r2SCAN+rVV10 predicts that Cd2ZnSe3 (No. 44) has a volume of the conventional unit cell (12 atoms) of 314.9 Å³.

PET-MAD-S 1.6 (machine-learned potential) predicts that LuO2 (P-1) has a volume of the conventional unit cell of 111.3 Å³, a number of atoms in the cell of 9 and a volume per atom of 12.37 Å³.